| compound | symmetry | functional | remark | result | experimental value |
|---|---|---|---|---|---|
| Ra2CuHgO4 | P4/mmm | r2SCAN+U | One compound that might be among its lowest competing phases, Ra8Cu4Hg4O17 (structure by analogy, space group C2/m, with 33 atoms in its primitive cell), went uncalculated, so the energy above the hull may be too low | energy above hull 0.0 meV/atom | - |
| V3LaBa3O12 | Cm | DFT-r2SCAN | - | energy above hull 49 meV/atom; cohesive energy 6.20 eV/atom; density 5.04 g/cm³ | - |
| silver indium telluride | Pna21 | r2SCAN+rVV10 | - | energy above hull 6 meV/atom; cohesive energy 3.03 eV/atom; density 5.93 g/cm³; formation energy with spin-orbit coupling -0.313 eV/atom | AgInTe2 (I-42d): cohesive energy 2.68 eV per atom (mass spectrometry), formation enthalpy -123 kJ/mol, or -0.3187 eV/atom; AgInTe2 (chalcopyrite, I-42d): density 6.12 g/cm³ (X-ray) |
| Sr2CaWO6 | C2/m | DFT-r2SCAN | - | energy above hull 10 meV/atom; cohesive energy 6.12 eV/atom; density 5.92 g/cm³; formation energy with spin-orbit coupling -3.044 eV/atom | - |
| Cr2PdO6 | Pnnm | r2SCAN+U | - | energy above hull 54 meV/atom; density 5.50 g/cm³ | - |
| TlYAs2O8 | I-4m2 | DFT-r2SCAN | - | energy above hull 14 meV/atom; cohesive energy 4.75 eV/atom; density 6.03 g/cm³; formation energy with spin-orbit coupling -1.845 eV/atom | - |
| ordered NaI0.8Cl0.2 | I4/mmm | r2SCAN+rVV10 | - | energy above hull 29 meV/atom; cohesive energy 2.86 eV/atom; density 3.55 g/cm³; formation energy with spin-orbit coupling -1.566 eV/atom | - |
| Tl2PuTa3O12 | R-3m | r2SCAN+U | - | energy above hull 142 meV/atom; density 7.87 g/cm³ | - |
| CdPt(PO4)2 | C2/m | DFT-r2SCAN | - | energy above hull 11 meV/atom; cohesive energy 4.80 eV/atom; density 5.79 g/cm³; formation energy with spin-orbit coupling -1.789 eV/atom | - |
| Cu2CsF5 | P21/c | r2SCAN+U | - | energy above hull 0.0 meV/atom; density 4.79 g/cm³ | - |
| C17H15BrO3 | P-1 | r2SCAN+rVV10 | - | energy above hull 243 meV/atom; cohesive energy 5.02 eV/atom; density 1.67 g/cm³ | - |
| Rb2NpS4 | I4/mmm | r2SCAN+rVV10 | - | energy above hull 117 meV/atom; cohesive energy 4.08 eV/atom; density 4.15 g/cm³; formation energy with spin-orbit coupling -1.403 eV/atom | - |
| Sn2AcTlCl8 | P-1 | r2SCAN+rVV10 | - | energy above hull 68 meV/atom; cohesive energy 3.71 eV/atom; density 4.83 g/cm³; formation energy with spin-orbit coupling -1.724 eV/atom | - |
| Ag2LiCl4 | Imma | DFT-r2SCAN | - | energy above hull 31 meV/atom; cohesive energy 2.78 eV/atom; density 3.85 g/cm³ | - |
| MnZn2SbO6 | P21/m | r2SCAN+U | - | energy above hull 85 meV/atom; density 6.41 g/cm³; formation energy with spin-orbit coupling -1.712 eV/atom | - |
| ScBiBa2O5 | Cmc21 | DFT-r2SCAN | - | energy above hull 99 meV/atom; cohesive energy 5.40 eV/atom; density 6.61 g/cm³; formation energy with spin-orbit coupling -2.619 eV/atom | - |